| compound | symmetry | theory | maximum ρλ over the transport axes [×10⁻¹⁶ Ω m²] |
|---|---|---|---|
| La3Pd4P4 | Immm, No. 71 | r²SCAN | 138 |
| Y5ScZn6 | Cmmm, No. 65 | r²SCAN | 16.4 |
| BaMg2Al | Cmcm | r²SCAN | 29.5 |
| tin antimonide | I4mm, No. 107 | r²SCAN+rVV10 | 68.3 |